Calculated properties

We ran DFT-r2SCAN on AgNbPd14 (P4/mmm) and found that its reflectance (450 nm) is 63 %, its reflectance (550 nm) is 69 %, its reflectance (633 nm) is 69 % and its reflectance (650 nm) is 69 %.
We ran DFT-r2SCAN on TiTa5C4 (C2/m) and found that its reflectance (450 nm) is 47 %, its reflectance (550 nm) is 49 %, its reflectance (633 nm) is 51 % and its reflectance (650 nm) is 51 %.
When GaMn2N (C2/m) is calculated with DFT-r2SCAN, the reflectance (450 nm) is 50 %, the reflectance (550 nm) is 54 %, the reflectance (633 nm) is 57 % and the reflectance (650 nm) is 57 %.
We ran DFT-r2SCAN on AuHf2NTi (P4/mmm) and found that its reflectance (450 nm) is 51 %, its reflectance (550 nm) is 50 %, its reflectance (633 nm) is 52 % and its reflectance (650 nm) is 53 %.
We ran DFT-r2SCAN on KPuN2 (R-3m) and found that its reflectance (450 nm) is 26 %, its reflectance (550 nm) is 18 %, its reflectance (633 nm) is 16 % and its reflectance (650 nm) is 16 %.
We ran r2SCAN+rVV10 on As3La2Sr (P-3m1) and found that its reflectance (450 nm) is 26 %, its reflectance (550 nm) is 21 %, its reflectance (633 nm) is 24 % and its reflectance (650 nm) is 25 %.
When C2Cl3La6N (C2/m) is calculated with DFT-r2SCAN, the reflectance (450 nm) is 19 %, the reflectance (550 nm) is 17 %, the reflectance (633 nm) is 23 % and the reflectance (650 nm) is 25 %.
We ran DFT-r2SCAN on MnZn3Zr4 (P4/mmm) and found that its reflectance (450 nm) is 50 %, its reflectance (550 nm) is 51 %, its reflectance (633 nm) is 52 % and its reflectance (650 nm) is 52 %.
We ran DFT-r2SCAN on Ge3Ru2Sc3 (Cmcm) and found that its reflectance (450 nm) is 45 %, its reflectance (550 nm) is 45 %, its reflectance (633 nm) is 43 % and its reflectance (650 nm) is 44 %.
We ran DFT-r2SCAN on Ta5Zn (P4/mmm) and found that its reflectance (450 nm) is 50 %, its reflectance (550 nm) is 54 %, its reflectance (633 nm) is 61 % and its reflectance (650 nm) is 61 %.
When Ga8RuSc2 (P4/mmm) is calculated with DFT-r2SCAN, the reflectance (450 nm) is 60 %, the reflectance (550 nm) is 61 %, the reflectance (633 nm) is 60 % and the reflectance (650 nm) is 59 %.
When As2Ge3Te6 (R3m) is calculated with r2SCAN+rVV10, the reflectance (450 nm) is 76 %, the reflectance (550 nm) is 74 %, the reflectance (633 nm) is 72 % and the reflectance (650 nm) is 72 %.